Task: estimate the DFT (r2SCAN) result for Hf2TaC2N (P-3m1).
Answer: bulk modulus 283 GPa

Task: estimate the r²SCAN+rVV10 result for trigonal CsPb2ScO6 (P-31m, #162).
Answer: modulus of elasticity in shear 20 GPa and tensile modulus 52 GPa

Q: What does r²SCAN+U+rVV10 give for cubic rubidium manganese trichloride (Pm-3m, #221)?
A: The DOS effective mass of electrons m_de is 1.91 mₑ, the minimum energy separation to the next conduction band for states near the CBM is 0.16 eV, the minimum directional electron effective mass is 0.92 mₑ, the maximum directional electron effective mass is 0.92 mₑ, the energy separation to the next conduction band at the CBM is 0.29 eV and the valence-band DOS effective mass is 12.73 mₑ.

Q: What does DFT (PBEsol) give for a (111)-oriented surface of cuprite cuprous oxide (d_slab = 7.3 Å)?
A: The computed E_g (direct) is 0.628 eV.
In the lab, bulk Cu2O (Pn-3m) shows a band gap of 2.1 eV (direct).

Task: estimate the hybrid DFT (HSE06) result for cubic zinc sulfide (-2.4% strain applied along the [111] axis).
Answer: computed E_gap 3.40 eV
When unstrained ZnS (zincblende, F-43m) is measured, the band gap is 3.68 eV (300 K).

Q: What does PET-OMAD-S (machine-learned potential) give for trigonal AlYO3 (P3m1, #156)?
A: The min. optical phonon freq. at Γ (imag. as negative) is 133.4 cm-1.

Task: estimate the vdW-DF-cx result for B2 CuPd (1/1 SL) (remark: doubtful).
Answer: density of states N(E) averaged over approximately E_F ± 0.4 eV 0.611 states/eV per atom

Task: estimate the DFT (r2SCAN) result for trigonal cesium hexafluorostannate (P-3m1, #164).
Answer: net magnetization 0.00 μB/atom

Q: What does DFT (r2SCAN) give for rhombohedral B2AsSb (R3m, #160)?
A: The hole effective mass (harmonic mean over directions) is 0.210 mₑ.

Task: estimate the r²SCAN+rVV10 result for monoclinic PdNb2S6 (C2/m, #12).
Answer: density 4.60 g cm⁻³, energy above the lowest-energy combination of other phases -11 meV/atom, cohesive energy per atom 5.02 eV/atom and density of states at the Fermi energy 0.14 per eV per atom

Task: estimate the DFT (r2SCAN) result for tetragonal ScAlAs2 (P-4m2, #115).
Answer: average volume per atom 25.6 Å^3/atom

Q: What does DFT (PBEsol) give for rhombohedral sodium tin trichloride (R3c, #161)?
A: The E_f is -1.37 eV/atom.

Task: estimate the DFT (PBEsol) result for GeSi3 (P3m1) (-1.6% biaxial strain in the (0001) plane) (remark: doubtful: the gap is so narrow that the bands may be inverted).
Answer: conduction-band effective mass 0.24 mₑ

Task: estimate the HSE06@PBE result for tetragonal zinc sulfate (I-4, #82).
Answer: computed E_g (direct) 7.137 eV

Task: estimate the DFT (r2SCAN) result for orthorhombic Tl2Ba4Cu2O9 (Pmmm, #47).
Answer: ferromagnetic stabilization energy relative to the lowest competing magnetic order -43 meV per magnetic atom

Task: estimate the MS2 result for LaAl6 (Pm-3m) (remark: without LO-TO splitting).
Answer: maximum zone-center phonon frequency (no LO-TO splitting) 600 cm-1

Task: estimate the r²SCAN+U+rVV10 result for tetragonal MnFe2O2F4 (P42/mnm, #136).
Answer: density 4.44 g cm⁻³ and energy above the lowest-energy combination of other phases 43 meV/atom

Task: estimate the MACE-MPA-0 (machine-learned potential) result for a Hf substitutional on Sc (Hf_{Sc}) (site 3 of 3) in triclinic Sc2GaN3 (P-1, #2) (1/8 substitution).
Answer: ΔE_sub 0.03 eV

Task: estimate the r²SCAN+rVV10 result for orthorhombic CuScS2 (Pnma, #62).
Answer: density 3.99 g cm⁻³, energy above the lowest-energy combination of other phases 11 meV/atom and cohesive energy per atom 5.12 eV/atom

Q: What does r²SCAN+D4 give for orthorhombic As2SO6 (P21212, #18)?
A: The static k value is 9.4.

Task: estimate the DFT (r2SCAN) result for Li3Lu3SnGe2 (P-62m).
Answer: bulk modulus 65 GPa

Q: What does DFT (PBEsol) give for hexagonal close-packed technetium?
A: The bulk modulus is 330 GPa.
In the lab, Tc (P63/mmc) shows a bulk modulus of 281 GPa (hcp, polycrystal, 298 K).

Task: estimate the hybrid DFT (HSE06) result for Cs2AuBr4 (Cmmm).
Answer: computed E_gap 0.75 eV

Task: estimate the hybrid DFT (HSE06) result for tetragonal Ba4(Se2)(SeH)2F4 (I4/mmm, #139).
Answer: computed E_gap 2.57 eV